Formula & Space group & Theory & Result \\
\hline
Ni5InSi & P4/mmm & DFT (r2SCAN) & volume of the unit cell (7 atoms) 86.80 Å³ \\
CsCl-type GdZn & - & DFT (r2SCAN) & volume of the unit cell 46.02 Å³; number of formula units Z 1 \\
CaMgZnSi$_{2}$ & I-4m2, #119 & HISS & volume of the unit cell (10 atoms) 196.2 Å³ \\
SrFe$_{2}$P$_{2}$ & I4/mmm, #139 & DFT-PBE & volume of the unit cell 165.5 Å³; number of formula units Z 2 \\
Hf$_{2}$Ti$_{2}$C$_{3}$N & R-3m, #166 & PET-OMAD-S (machine-learned potential) & volume of the unit cell (hexagonal axes, 24 atoms) 261.9 Å³ \\
Ag$_{3}$Sn & P6$_{3}$/mmc, #194 & DFT-PBEsol & volume of the unit cell (8 atoms) 145.3 Å³; volume per atom 18.16 Å³ \\
C$_{14}$H$_{21}$NO$_{3}$ & P2$_{1}$, #4 & r2SCAN+rVV10 & volume of the unit cell 620.9 Å³; number of formula units Z 2 \\
C40 vanadium disilicide & - & DFT (r2SCAN) & volume of the unit cell (Z = 3) 112.4 Å³ \\
GdAu2Si2 & I4/mmm & DFT (r2SCAN) & volume of the unit cell (Z = 2) 185.4 Å³; volume per atom 18.54 Å³ \\
SnGeS2Se2 & P2/m & r2SCAN+rVV10 & volume of the unit cell 139.5 Å³; number of formula units Z 1 \\
SrCaPb$_{2}$O$_{6}$ & P4/mmm, #123 & DFT-PBEsol & volume of the unit cell 149.7 Å³; number of formula units Z 1 \\
Ba$_{2}$CaMoO$_{6}$ & Fm-3m, #225 & DFT (r2SCAN) & volume of the unit cell 590.8 Å³; number of atoms in the cell 40; volume per atom 14.77 Å³ \\
half-Heusler MnNiSb & - & HSE06+D3 & volume of the unit cell (Z = 4) 199.3 Å³ \\
YTiB4 & P6/mmm & PET-OMat-S (machine-learned potential) & volume of the unit cell 61.05 Å³; number of atoms in the cell 6 \\
SrCa$_{3}$Au$_{4}$ & P3m1, #156 & DFT-PBEsol & volume of the unit cell (8 atoms) 231.5 Å³ \\
CaPtOF2 & Pmn21 & DFT (r2SCAN) & volume of the unit cell 1061 Å³; number of formula units Z 16; volume per atom 13.26 Å³ \\
Mg$_{4}$CdHgSe$_{6}$ & P1, #1 & MACE-MPA-0+D3(BJ) (machine-learned potential) & volume of the unit cell 325.2 Å³; number of atoms in the cell 12 \\
InCr$_{5}$S$_{8}$ & C2/m, #12 & DFT-PBEsol & volume of the unit cell 491.1 Å³; number of atoms in the cell 28; volume per atom 17.54 Å³ \\
Fe$_{7}$Mn & Pmmm, #47 & DFT-PBEsol & volume of the unit cell (Z = 1) 86.29 Å³ \\
CaRh$_{3}$Be$_{2}$ & P6/mmm, #191 & DFT (r2SCAN) & volume of the unit cell 84.90 Å³; number of atoms in the cell 6 \\
Gd4Te7 & P2 & DFT (r2SCAN) & volume of the unit cell 339.1 Å³; number of atoms in the cell 11 \\
SnGe$_{2}$C & R3m, #160 & r2SCAN+SOC & volume of the unit cell (hexagonal axes, 12 atoms) 232.2 Å³; volume per atom 19.35 Å³ \\
Sc2InYN4 & P2/m & PET-OMat-S (machine-learned potential) & volume of the unit cell (Z = 1) 101.7 Å³ \\
Ta$_{2}$O$_{5}$ (ditantalum pentoxide) & C2/m, #12 & DFT-PBE & volume of the unit cell 259.8 Å³; number of formula units Z 2; volume per atom 18.56 Å³ \\
K$_{2}$S (dipotassium monosulfide) & Fm-3m, #225 & PET-OMAD-S (machine-learned potential) & volume of the unit cell (12 atoms) 394.6 Å³ \\
α-vanadium hemicarbide & - & AM05 & volume of the unit cell 127.0 Å³; number of atoms in the cell 12 \\
ScTiCu$_{4}$GaAl & P4/mmm, #123 & LAK & volume of the unit cell (8 atoms) 115.7 Å³ \\
B2 MoW & Pm-3m & SevenNet-0 (machine-learned potential) & volume of the unit cell 32.13 Å³; number of formula units Z 1 \\
pyrochlore Lu2V2O7 & Fd-3m & DFT (r2SCAN) & volume of the unit cell 969.8 Å³; number of formula units Z 8 \\
Co5InGa4 & P4/mmm & DFT (r2SCAN) & volume of the unit cell 123.8 Å³; number of atoms in the cell 10 \\
GeMoO$_{2}$ & P2/c, #13 & r2SCAN+U & volume of the unit cell (8 atoms) 108.2 Å³ \\
Ca$_{9}$Sb$_{2}$As$_{4}$O$_{2}$ & I4/m, #87 & r2SCAN+rVV10 & volume of the unit cell 848.3 Å³; number of formula units Z 2; volume per atom 24.95 Å³ \\